Calculated properties

Within LDA, Sb2Se2Te (space group R-3m) is found to have a volume of the conventional unit cell (hexagonal axes, 15 atoms) of 409.4 Å³.
AgHg2InSe3S (space group Cm) was studied in HSE06, where its volume of the conventional unit cell equals 447.3 Å³, its number of formula units Z equals 2 and its volume per atom equals 27.96 Å³.
Within MACE-MPA-0 (machine-learned potential), Ba2AgAu4Sb3 (space group P-4m2) is found to have a volume of the conventional unit cell of 268.2 Å³, a number of formula units Z of 1 and a volume per atom of 26.82 Å³.
Within r2SCAN, FeSi (space group Pm-3m) is found to have a volume of the conventional unit cell of 20.28 Å³ and a number of atoms in the cell of 2.
Hf3InN4 (space group Pm-3m) was studied in LDA, where its volume of the conventional unit cell (8 atoms) equals 91.37 Å³.
Ag2AsPS4 (space group P1) was studied in r2SCAN+rVV10, where its volume of the conventional unit cell equals 182.3 Å³ and its number of formula units Z equals 1.
Fe2Co5Pd3 (space group P3m1) was studied in PBEsol, where its volume of the conventional unit cell (10 atoms) equals 120.0 Å³ and its volume per atom equals 12.00 Å³.
Within HSE06, CsCrV2O7 (space group P2/c) is found to have a volume of the conventional unit cell (22 atoms) of 294.8 Å³ and a volume per atom of 13.40 Å³.
Ag2Y (space group Fd-3m) was studied in PBE, where its volume of the conventional unit cell (24 atoms) equals 523.0 Å³.
ThRhAs (space group P-43m) was studied in r2SCAN, where its volume of the conventional unit cell equals 271.1 Å³ and its number of atoms in the cell equals 12.
Cu2ScGaSe4 (space group I-42m) was studied in HSEsol, where its volume of the conventional unit cell (Z = 2) equals 360.2 Å³.
Within r2SCAN, Hf3Ni2Si3Ge (space group Cm) is found to have a volume of the conventional unit cell of 272.4 Å³, a number of formula units Z of 2 and a volume per atom of 15.13 Å³.
Within r2SCAN, CoRhGe (space group Pnma) is found to have a volume of the conventional unit cell of 155.8 Å³ and a number of formula units Z of 4.
Li4V3O8 (space group P4332) was studied in r2SCAN+U, where its volume of the conventional unit cell equals 559.2 Å³ and its number of atoms in the cell equals 60.
SrB2C8 (space group Pnna) was studied in HSE06, where its volume of the conventional unit cell (Z = 4) equals 563.6 Å³.
Within PET-MAD-S 1.6 (machine-learned potential), Ac2AsH2Br (space group P-3m1) is found to have a volume of the conventional unit cell (Z = 1) of 137.4 Å³.
wurtzite cadmium selenide (space group P63mc) was studied in MS2, where its volume of the conventional unit cell (4 atoms) equals 114.0 Å³.
Within MACE-MPA-0+D3(BJ) (machine-learned potential), Ga8P7As (space group Cm) is found to have a volume of the conventional unit cell of 657.3 Å³ and a number of atoms in the cell of 32.
ScZr2Sn (space group P4/mmm) was studied in r2SCAN, where its volume of the conventional unit cell (Z = 1) equals 89.32 Å³ and its volume per atom equals 22.33 Å³.
Ba3Sr2In5Bi (space group P-6m2) was studied in r2SCAN, where its volume of the conventional unit cell (Z = 1) equals 390.8 Å³.
BaSrCrMoO6 (space group F-43m) was studied in r2SCAN, where its volume of the conventional unit cell (Z = 4) equals 494.4 Å³.
Ti3In (space group Pm-3m) was studied in HISS, where its volume of the conventional unit cell equals 71.30 Å³ and its number of atoms in the cell equals 4.
Y6AgAl3 (space group P21/m) was studied in r2SCAN, where its volume of the conventional unit cell (20 atoms) equals 509.0 Å³.
Within r2SCAN, ZnHg3Se4 (space group Cm) is found to have a volume of the conventional unit cell of 443.1 Å³, a number of formula units Z of 2 and a volume per atom of 27.69 Å³.